Computed values

Task: estimate the HSE06 hybrid DFT result for BaSrMg [F-43m].
Answer: unit cell volume 648.8 Å³ and number of atoms in the cell 12

Task: estimate the PBE+U result for EuIr12B6 [R-3m].
Answer: unit cell volume (hexagonal axes) 754.7 Å³ and number of atoms in the cell 57

Q: What does r2SCAN meta-GGA give for TaRuFeZn [F-43m]?
A: The unit cell volume (16 atoms) is 221.3 Å³.

Task: estimate the r2SCAN+rVV10 result for AlSe [R3m].
Answer: unit cell volume (hexagonal axes, 12 atoms) 299.8 Å³

Task: estimate the HSE06 hybrid DFT result for Mg2TiO4 [Imma].
Answer: unit cell volume 598.1 Å³ and number of formula units Z 8

Task: estimate the r2SCAN meta-GGA result for K2ZnTe2 [I4/mmm].
Answer: unit cell volume (Z = 2) 623.6 Å³

Task: estimate the EAM (force field) result for Fe2Co2Ni3Au5 [Cm].
Answer: unit cell volume (Z = 2) 327.1 Å³

Q: What does r2SCAN meta-GGA give for CoRuZnSn [F-43m]?
A: The unit cell volume (16 atoms) is 228.8 Å³.

Task: estimate the DFT (PBEsol) result for Sc3PS2 [Immm].
Answer: unit cell volume (12 atoms) 209.7 Å³ and volume per atom 17.48 Å³

Q: What does r2SCAN+rVV10 give for GdAgMg8Hg22Te32 [Cm]?
A: The unit cell volume is 4361 Å³ and the number of atoms in the cell is 128.

Q: What does r2SCAN+rVV10 give for C4N6 [Cmce]?
A: The unit cell volume (Z = 4) is 532.8 Å³ and the volume per atom is 13.32 Å³.

Task: estimate the r2SCAN meta-GGA result for Hf2TiO6 [P42/mnm].
Answer: unit cell volume (18 atoms) 212.6 Å³